Simulation summary

Li$_2$HgSiTe$_4$ (space group I-42m) | PET-OMat-S (machine-learned potential) | cell volume (16 atoms): 499.9 Å³
rock-salt CaO (space group Fm-3m) | B3LYP | volume of the conventional unit cell: 112.8 Å³ | number of atoms in the cell: 8 | volume per atom: 14.10 Å³
InAlP2 (space group P-4m2) | r²SCAN+rVV10 | unit cell volume: 91.12 Å³ | number of formula units Z: 1
ZnHgS2 (space group Pmn21) | vdW-DF3-opt2 | volume of the conventional unit cell (8 atoms): 179.8 Å³ | volume per atom: 22.47 Å³
Zn$_{16}$Nb$_7$AsN$_{24}$ (space group Pm) | r²SCANh | volume of the conventional unit cell (Z = 1): 594.2 Å³ | volume per atom: 12.38 Å³
In$_2$PSb (space group Ima2) | DFT-PBEsol | volume of the conventional unit cell: 953.5 Å³ | number of formula units Z: 8
VAl12 (space group P63/m) | DFT-r2SCAN | unit cell volume (Z = 2): 409.2 Å³
K$_4$Fe$_4$O$_7$Cl$_2$ (space group P-3) | DFT-PBE | volume of the conventional unit cell (Z = 1): 352.6 Å³